DFT results

Formula; Space group; Method; Result
Zn2VO4; Imma; r2SCAN+U; "unit cell volume 295.7 Å³; number of atoms in the cell 28"
Ba2Y2S5; P2_1/m; r2SCAN meta-GGA; "conventional cell volume (36 atoms) 994.0 Å³; volume per atom 27.61 Å³"
IrGe; P6_3/mmc; MS1; cell volume V (Z = 2) 63.42 Å³
Sn2HgBi2; I4/mmm; r2SCAN meta-GGA; "unit-cell volume (Z = 2) 362.5 Å³; volume per atom 36.25 Å³"
ErRh3B2; P6/mmm; r2SCAN meta-GGA; volume of the conventional unit cell (Z = 1) 77.70 Å³
Ca2Pd3AuAs4; P-4m2; r2SCAN meta-GGA; "conventional cell volume 195.8 Å³; number of atoms in the cell 10; volume per atom 19.58 Å³"
Ge4S5O3; P1; r2SCAN+rVV10; "unit-cell volume 240.6 Å³; number of atoms in the cell 12"
SnPt2SeS2; C2/m; HSE06 hybrid DFT; "conventional cell volume 516.6 Å³; number of atoms in the cell 24; volume per atom 21.53 Å³"